Simulation summary

| Crystal | Symmetry | Case | Method | Remark | Result |
|---|---|---|---|---|---|
| AsSeCl | P3m1 | under an applied pressure of 2 GPa | HSE06+D3 | - | calculated min. direct gap 1.651 eV |
| CuCr₂As₂ | P6̄m2 | - | r2SCAN+rVV10 | - | ΔHf -0.12 eV per atom |
| Sn₂BeN₂ | Pm | - | r2SCAN+rVV10 | - | ΔHf -0.38 eV per atom |
| AuRbSeSO₈ | P1 | - | HSE06 | doubtful | electron effective mass m* 4.41 m0 |
| Al₂In₂N₃As | Pm | (001) in-plane biaxial strain of -3% | r²SCAN | - | average volume per atom 14.8 Å³/atom |
| Ga₃In₃PAs₅ | R3 | ε_[0001] = -1%, uniaxial | r²SCAN | - | calculated min. direct gap 0.190 eV |
| Zn₃Hg₂S₄Se | R3m | - | r²SCAN | without LO-TO splitting | highest-frequency Γ mode without LO–TO splitting 333 1/cm |
| Rb2Ce2USe6 | C2/m | - | r2SCAN+rVV10 | - | electron effective mass me* along the b direction 8.0 m0 |
| CaO₃ | - | thin (010)-oriented layer, approx. thickness 9 Å, S instead of the outermost O | HSE06 | - | calculated min. direct gap 3.923 eV |
| Rh2AuIn2 | P4/mbm | - | r²SCAN | - | Fermi-level density of states g(EF) in the presence of SOC 0.39 per eV per atom |
| ZrHf₂B₂C₂ | R3m | - | r²SCAN | - | incompressibility 240 GPa |
| PtSc₃Si₃(100) surface | Pnma | Sc termination above PtSi | r²SCAN | - | vacuum work function 3.67 eV |